Calculated properties

According to HSE12s, Gd₃HfO [P4̄m2] has a volume of the unit cell of 119.4 Å³, a number of atoms in the cell of 5 and a volume per atom of 23.87 Å³.

At the r2SCAN level, MgAlInHfO6 [R3] shows a unit-cell volume (hexagonal axes) of 329.0 Å³ and a number of formula units Z of 3.

According to r2SCAN, Zr2CuGa3 [Cm] has a unit-cell volume (Z = 2) of 201.7 Å³.

According to PET-OMAD-S (machine-learned potential), BaLuAgSe3 [Cmcm] has a cell volume (Z = 4) of 613.4 Å³ and a volume per atom of 25.56 Å³.